DFT results

crystal & space group & theory & Seebeck coefficient calculated with AMSET at 900 K and an electron concentration of 10¹⁹ cm⁻³ [μV K⁻¹] & intrinsic electron–polar-phonon scattering rate at 900 K [per ps] & relative contribution of polar optical phonons to electron scattering in the pure crystal at 900 K [%] & electrical conductivity at an electron concentration of 10¹⁹ cm⁻³ and 900 K (AMSET) [S/cm] \\
\hline
Mg2SnSiAs4 & I-4 & AMSET without the carriers' screening of phonons (r2SCAN's bands fitted to HSE06's, with spin-orbit coupling) & -350 & 63.9 & 89 & 84 \\